First-principles data

crystal; space group; functional; result
Zr₂Be₂Tl; Cmmm, no. 65; r2SCAN, harmonic; "upper bound over lower bound of the lowest forbidden phonon frequency range (DFT-r2SCAN, 1 if there is none) 1.98; r2SCAN ZPE 51.2 meV per atom; harmonic vibrational entropy at 298 K from r2SCAN 133.5 J/(mol K)"
Ag₁₅In₄Sb; P4/mmm, no. 123; r2SCAN; "energy above the ground-state hull 36 meV per atom; cohesive energy (E_coh) 2.78 eV/atom; electronic DOS g(EF) 0.27 per eV per atom; Sommerfeld parameter γ from the bare DOS at EF 12.6 mJ/(mol K²); mass density 9.84 g/cc; spin-orbit-corrected formation energy per atom -0.025 eV/atom"
rock-salt ScP; Fm-3m; LDA; "linear CTE α_avg (300 K) 8.858 ppm/K; heat-capacity-weighted average of the mode Grüneisen parameters at 300 K 1.424; heat capacity Cp at 300 K 44.10 J/(mol K); entropy at 298.15 K 44.64 J/(mol K)"
BaNi₂V₂O₈; R3̄, no. 148; r2SCAN+U; "isochoric heat capacity CV at T = 50 K 40 J/(mol K); isochoric heat capacity CV at T = 100 K 108 J/(mol K); isochoric heat capacity CV at T = 200 K 198 J/(mol K); isochoric heat capacity CV at T = 298 K 243 J/(mol K); isochoric heat capacity CV at T = 600 K 296 J/(mol K); isochoric heat capacity CV at T = 1000 K 313 J/(mol K)"